Calculations on Fr2NaHgF6 in Fm-3m with r2SCAN yield a bare conduction-electron plasma energy E$_{p}$ of 0.67 eV, a lowest plasmon energy of 0.57 eV, a width of the transparent region above the plasmon frequency of 1.21 eV, a solar absorptance α$_{s}$ (opaque) of 89 %, a VLT (10 nm film) of 88 % and a mean imaginary dielectric constant ε₂ due to interband transitions at wavelengths of 800 to 2500 nm of 0.23.
Calculations on MgZnSi$_{2}$P$_{4}$ in I$\bar{4}$ with AMSET without the carriers' screening of phonons (r2SCAN's bands fitted to HSE06's, with spin-orbit coupling) yield a Fröhlich scattering fraction for holes in the impurity-free crystal at 600 K of 90 %, a ratio of the maximum p-type power factor along the best axis to the worst-axis power factor at the same carrier concentration (AMSET, 600 K) of 1.1, a doping-optimised p-type AMSET power factor along the most favourable axis at 600 K of 27.7 μW/(cm K²), an AMSET electrical conductivity at 600 K for a hole concentration of 10¹⁹ cm⁻³ of 43 S/cm and a μ$_{h}$ (p = 10¹⁹ cm⁻³, 600 K, AMSET) of 27 cm²/Vs.
Calculations on Rb2CuAuH6 in I4/mmm with r2SCAN yield an average QTAIM charge of Rb of 0.82 e, an average QTAIM charge of Cu of 0.23 e, an average QTAIM charge of Au of 0.00 e and an average QTAIM charge of H of -0.31 e.
With r2SCAN shifted to the HSE06 gap + SOC, we obtain for Li$_{3}$AgAt$_{4}$ in I$\bar{4}$2m a theoretical absorption onset relative to the band gap of 0.02 eV, a direct-transition absorption onset at α = 10 × 10⁴ cm⁻¹ of 3.77 eV, a direct-transition absorption coefficient α(589 nm) of 0.00 per μm and a theoretical maximum power conversion efficiency of a 0.5 μm thick solar cell from direct absorption of 11.8 %.
Calculations on Pb$_{2}$MgS$_{3}$ in P$\bar{3}$m1 (constrained to the Pb$_{2}$CdS$_{3}$ lattice) with HSE06 yield a theoretical lowest direct band-gap energy E$_{dir}$ of 1.397 eV.
Calculations on NaLiGa$_{2}$Se$_{4}$ in I$\bar{4}$ with HSE06 yield a theoretical minimum direct band gap of 3.07 eV and a theoretical band gap with SOC of 3.01 eV.
With r2SCAN shifted to the HSE06 gap, we obtain for ZnNbF$_{6}$ in P312 a theoretical absorption onset relative to the band gap of 0.04 eV, a direct-transition absorption onset at α = 10 × 10⁴ cm⁻¹ of 7.76 eV, a direct-transition absorption coefficient α(589 nm) of 0.00 per μm and a theoretical maximum power conversion efficiency of a 0.5 μm thick solar cell from direct absorption of 6.7 %.
With Boltzmann equation in r2SCAN+rVV10, we obtain for Lu$_{3}$Cu$_{3}$Sb$_{4}$ in I$\bar{4}$3d (temperature: 300) a lattice thermal conductivity (κ$_{xx}$ + κ$_{yy}$ + κ$_{zz}$)/3 at room temperature (r2SCAN, BTE) of 2.04 W m⁻¹ K⁻¹, a lattice thermal conductivity along the least conductive direction at room temperature (BTE, r2SCAN) of 2.04 W m⁻¹ K⁻¹, a r2SCAN Boltzmann-transport lattice thermal conductivity anisotropy (highest/lowest direction) at room temperature of 1.00, a mean phonon Γ/ω at room temperature (r2SCAN BTE) of 1.50 % and a relative coherence contribution to the lattice thermal conductivity at room temperature (BTE, r2SCAN) of 10.00 %.
With r2SCAN+D4, we obtain for CdAsO2Cl in P21/m (remark: without LO-TO splitting) a highest phonon wavenumber at q = 0 (without LO–TO splitting) of 674 1/cm.
With r2SCAN, we obtain for Cs$_{2}$Li$_{2}$GeO$_{4}$ in P$\bar{1}$ an elastic modulus c$_{45}$ of -2.4 GPa, an elastic modulus c$_{46}$ of -0.3 GPa and an elastic modulus c$_{56}$ of -5.2 GPa.
With r2SCAN, we obtain for Sr$_{2}$Au$_{4}$ZnAgAl$_{4}$ in C2/m (at 2 GPa) a mean atomic volume of 20.4 Å³/atom.
Calculations on TaMoIrRh in Pmmm with PBEsol (remark: without LO-TO splitting) yield a highest phonon wavenumber at q = 0 (without LO–TO splitting) of 226 1/cm.
With r2SCAN with HSE06 band edges, we obtain for an aluminum substitutional on titanium in hafnium titanate (HfTiO$_{4}$) in I4$_{1}$/a a transition level ε(+/0) measured from the VBM of 0.79 eV, a transition level ε(+/0) measured down from the CBM of 4.17 eV, a transition level ε(0/-) measured from the VBM of 0.82 eV and a transition level ε(0/-) measured down from the CBM of 4.14 eV.
With r2SCAN+rVV10, we obtain for Cs$_{3}$PbBi$_{2}$ in Ibam a VLT (10 nm film) of 39 %, a hyperbolic spectral bandwidth Δ(ħω) of 0.23 eV and a mean imaginary dielectric constant ε₂ due to interband transitions at wavelengths of 800 to 2500 nm of 5.2.
With HSE06 + SOC, we obtain for electrons in Rb2Al2Sb2O7 in P-3m1 a Seebeck coefficient at room temperature and a carrier concentration of 1e+18 cm⁻³ of -516 μV/K, a Seebeck coefficient at room temperature and a carrier concentration of 1e+19 cm⁻³ of -319 μV/K, a Seebeck coefficient at room temperature and a carrier concentration of 1e+20 cm⁻³ of -141 μV/K and a Seebeck coefficient at room temperature and a carrier concentration of 1e+21 cm⁻³ of -42 μV/K.
Calculations on holes in Sr3CaSe4 in P4/mmm with r2SCAN + SOC yield a maximum PF/τ at room temperature of 6.1 ×10¹⁰ W/(m K² s), a maximum PF/τ at 600 K of 15 ×10¹⁰ W/(m K² s) and a maximum PF/τ at 900 K of 28 ×10¹⁰ W/(m K² s).
With r2SCAN, we obtain for KSbB2O6 in Cc an average QTAIM charge of K of 0.89 e, an average QTAIM charge of Sb of 3.19 e, an average QTAIM charge of B of 2.42 e and an average QTAIM charge of O of -1.49 e.
With r2SCAN, we obtain for YbTaRu2 in P4/mmm an absolute value of the nuclear quadrupole coupling constant of ruthenium of 24.0 MHz and a highest zero-field quadrupole resonance frequency of the Ru nuclei of 7.21 MHz.
Calculations on Ga$_{7}$Al$_{3}$ in C2/m with r2SCAN yield an absorptive part of the interband relative permittivity at 3 eV of 4.2 and an absorptive part of the interband relative permittivity at 5 eV of 0.78.
With r2SCAN, we obtain for CdLa$_{3}$O in Pm$\bar{3}$m (+2% strain along the [110] axis, no transverse cell relaxation) a lowest zone-center optical phonon frequency (negative if imaginary) of 63.13 1/cm.
Calculations on a thulium substitutional on cadmium in CdZnSe$_{2}$ in P3m1 with HSE06 (remark: 4f levels left out) yield a transition level ε(+/0) measured from the VBM of 1.74 eV and a transition level ε(+/0) measured down from the CBM of 0.02 eV.
With r2SCAN, we obtain for Fe$_{5}$Ge$_{2}$B(001) surface in I4/mcm a γ$_{surf}$ of 1.27 J m-2.
With r2SCAN+rVV10, we obtain for Cs$_{2}$Hg$_{3}$Br$_{8}$ in C2/m a per-atom electron population of the occupied Cs(5p) states of 6.0, a DOS-weighted average of E − E$_{VBM}$ over occupied Cs 5p states of -6.57 eV, a per-atom electron population of the occupied Hg(5d) states of 9.9, a DOS-weighted average of E − E$_{VBM}$ over occupied Hg 5d states of -5.38 eV, a per-atom electron population of the occupied Br(4p) states of 5.6 and a DOS-weighted average of E − E$_{VBM}$ over occupied Br 4p states of -1.09 eV.
With r2SCAN, we obtain for TiNbB2 in Amm2 a plasma frequency of 4.76 eV, a root-mean-square Fermi velocity of 4.88 ×10⁵ m/s, a figure of merit ρ$_{0λ}$ of 11.3 ×10⁻¹⁶ Ω m², a minimum plasma energy ħω_p of 3.53 eV, a maximum plasma energy ħω_p of 6.48 eV and a product of bulk resistivity and mean free path (ρ$_{0λ}$) along the optimal axis of 6.26 ×10⁻¹⁶ Ω m².